crystal & symmetry & case & theory & remark & result \\
\hline
AgMn3Cr8S16 & R3m & (10-11) slab, S-terminated, with S, Mn, 2 Cr (out of 3 Cr) and Ag beneath and, on the other side, terminated by Cr (out of 3 Cr), with 2 S beneath & r2SCAN & - & γ_avg 0.87 J m-2; mean direction-averaged surface stress (tensile positive) 0.2 N/m \\
In2SiTe6 & C2/c & - & r²SCAN+rVV10 & - & single-crystal elastic constant C44 13.2 GPa; single-crystal elastic constant C55 14.3 GPa; single-crystal elastic constant C66 14.0 GPa; single-crystal elastic constant C15 10.1 GPa; single-crystal elastic constant C25 3.0 GPa; single-crystal elastic constant C35 8.4 GPa \\
RaSrGdBiO6 & C2/c & - & r2SCAN & - & absolute value of eQV_zz/h at the bismuth nucleus 46.5 MHz; highest Bi NQR frequency 7.76 MHz \\
M'-type yttrium tantalate & - & - & r2SCAN & - & hole eff. mass (40° from c) 1.4 m_0; effective hole mass parallel to b 3.2 m_0; mh* (40° from a*) 4.6 m_0 \\
TiAlRu2 & C2/m & - & r2SCAN & - & D(E) averaged from about 0.4 eV below to about 0.4 eV above EF 0.594 states/eV per atom; largest normal-mode wavenumber at the simulation cell's Brillouin-zone center 348.1 1/cm \\
Ca2HfZrSb4 & P2/m & - & PBEsol & without LO-TO splitting & highest optical phonon frequency at Γ 205 1/cm \\
Ba2Al4Ge3Si & P-4m2 & - & r2SCAN & - & mean Bader atomic volume of barium 25.9 Å³; mean Bader atomic volume of aluminum 12.8 Å³; mean Bader atomic volume of germanium 31.9 Å³; mean Bader atomic volume of silicon 29.4 Å³ \\
Cs2PtTe2S & P2_1/m & - & r²SCAN+rVV10 & - & magnetization M 0.00 μB per atom \\
NiGeS3 & Amm2 & - & r²SCAN+rVV10 & - & energy above the convex hull 124 meV per atom; E_coh per atom 3.96 eV per atom; calculated density 3.03 g/cm^3 \\
LaSc3Se6 & Imm2 & - & WC & - & calculated minimum vertical band gap 0.615 eV \\
CoFe2Se4 & C2/m & Si in dilute solid solution & r2SCAN & it replaces Fe; with a chemical potential of -0.56 eV for the replaced atom & enthalpy of solution from the pure element -0.10 eV \\
LaAuZnP2 & P3m1 & on the lattice of LaAuZnAs2 & r2SCAN & - & D(E) averaged from about 0.2 eV below to about 0.2 eV above EF 0.044 states/eV per atom \\
ScPdGa5 & P4/mmm & - & MS2 & - & formation energy per atom -0.54 eV per atom \\
cubic HgF2 (100) with a tetragonal MoB (001) overlayer & - & - & r²SCAN+rVV10 & - & shortest interfacial contact distance 1.41 Å; interface dipole -2.19 eV \\
HfTeS & P3m1 & - & r²SCAN+rVV10 & - & interlayer slip barrier per unit area 2.12 meV/Å²; sliding barrier ΔE_slide (larger value if there are two inequivalent gaps) 2.12 meV/Å² \\
Co2AuSi4 & R-3m & - & r2SCAN & - & spectral extent of optical hyperbolicity 0.15 eV; absorptive part ε2 of the interband dielectric function averaged from 800 to 2500 nm 17 \\